First-principles data

orthorhombic Hf2ZrCo (space group Cmcm); r2SCAN; net spin moment 0.00 μB per atom
tetragonal Na2SrPaS4 (space group I-4m2); r²SCAN+rVV10; electron eff. mass (ab plane) 0.60 m_0; m_e* along c 2.9 m_0
amorphous TiTaZrSi alloy (atomic ratio Ti:Ta:Zr:Si = 56:18:12:14); r2SCAN (remark: a learned potential made the glass; some cells are partly ordered); c_v (harmonic, 500 K) 0.326 J/g·K; c_v (harmonic, 600 K) 0.329 J/g·K
orthorhombic SnO (stannous oxide) (space group Pca21), two-dimensional (2D) nanosheet, 1 ML; vdW-DF; cleavage energy 0.24 J m-2